Computed values

With HSE06, we obtain for corundum-type In2O3 (R-3c) a unit cell volume (hexagonal axes) of 382.1 Å³ and a number of formula units Z of 6.

With PET-OMat-S (machine-learned potential), we obtain for Ba5Mg (Cmmm) a unit-cell volume of 657.9 Å³ and a number of atoms in the cell of 12.

Calculations on HgSiF6 (R-3) with GGA-PBEsol yield a unit cell volume (hexagonal axes, 24 atoms) of 307.7 Å³.

With HISS, we obtain for Sc2C (R-3m) a volume of the conventional unit cell (hexagonal axes, Z = 3) of 157.7 Å³.

With MACE-MPA-0 (machine-learned potential), we obtain for wurtzite SiC a unit cell volume of 42.48 Å³ and a number of atoms in the cell of 4.

With LDA, we obtain for Sb2SSeTe (R3m) a unit cell volume (hexagonal axes) of 393.1 Å³ and a number of atoms in the cell of 15.

Calculations on LiNO3 (P4332) with r2SCAN+rVV10 yield a volume of the conventional unit cell of 326.8 Å³, a number of atoms in the cell of 20 and a volume per atom of 16.34 Å³.

Calculations on Ba3CaTe2Se2 (Imm2) with PET-MAD-S 1.6 (machine-learned potential) yield a unit cell volume (32 atoms) of 1192 Å³ and a volume per atom of 37.27 Å³.